First-principles data

Calculations on a neutral vacant arsenic site (site 2 of 3) in orthorhombic Al6As5Sb (C222) (24-atom cell) with r2SCAN yield a mean outward shift of the defect site's first shell of neighbours of -0.167 Å and a largest shift of a host atom of 0.523 Å.
With r2SCAN, we obtain for a neutral vacant tantalum site (site 1 of 2) in hexagonal NiS6Ta3 (P6322) (40-atom cell) a mean outward shift of the defect site's first shell of neighbours of 0.007 Å and a largest shift of a host atom of 0.145 Å.
Calculations on neutral antisite selenium on the aluminum sublattice in rhombohedral AgAlSe2 (R-3m) (28-atom cell) with r2SCAN yield a mean outward shift of the defect site's first shell of neighbours of 0.106 Å and a largest shift of a host atom of 0.451 Å.
Calculations on neutral antisite gallium on the indium sublattice (site 1 of 3) in trigonal GaIn3N6Sc2 (P3m1) (36-atom cell) with HSE06 yield a mean outward shift of the defect site's first shell of neighbours of -0.108 Å and a largest shift of a host atom of 0.128 Å.
With r2SCAN, we obtain for a neutral Zn-on-Au antisite in Zr2AuZn (P4/mmm) (32-atom cell) a mean outward shift of the defect site's first shell of neighbours of -0.027 Å and a largest shift of a host atom of 0.070 Å.
Calculations on a neutral Fe vacancy (12-fold site) in Fe7GaN2 (Fm-3m) (40-atom cell) with r2SCAN yield a mean outward shift of the defect site's first shell of neighbours of 0.079 Å and a largest shift of a host atom of 0.079 Å.
With r2SCAN, we obtain for a neutral C vacancy in Ti8AlC4 (I4/m) (26-atom cell) a mean outward shift of the defect site's first shell of neighbours of 0.028 Å and a largest shift of a host atom of 0.163 Å.
Calculations on neutral antisite phosphorus on the aluminum sublattice (site 2 of 2) in monoclinic AlIn2P3 (Pm) (24-atom cell) with r2SCAN yield a mean outward shift of the defect site's first shell of neighbours of 0.013 Å and a largest shift of a host atom of 0.112 Å.
With r2SCAN, we obtain for neutral antisite phosphorus on the arsenic sublattice in monoclinic AsB3PSb (Cm) (36-atom cell) a mean outward shift of the defect site's first shell of neighbours of -0.078 Å and a largest shift of a host atom of 0.082 Å.
Calculations on a neutral vacant platinum site in tetragonal Fr2H4Pt (I4/mmm) (28-atom cell) with r2SCAN yield a mean outward shift of the defect site's first shell of neighbours of -0.664 Å and a largest shift of a host atom of 0.664 Å.
With r²SCAN+D3(BJ), we obtain for a neutral vacant antimony site (site 3 of 3) in triclinic Sb3ScSe4Te2 (P1) (30-atom cell) a mean outward shift of the defect site's first shell of neighbours of -0.010 Å and a largest shift of a host atom of 0.150 Å.
Calculations on a neutral Te vacancy in MnTe2S6 (C2/m) (27-atom cell) with r²SCAN+rVV10 yield a mean outward shift of the defect site's first shell of neighbours of 0.001 Å and a largest shift of a host atom of 0.805 Å.
Calculations on a neutral Ta-on-Te antisite in ZrTaSe2Te2 (P-3m1) (24-atom cell) with r²SCAN+D3(BJ) yield a mean outward shift of the defect site's first shell of neighbours of -0.372 Å and a largest shift of a host atom of 0.374 Å.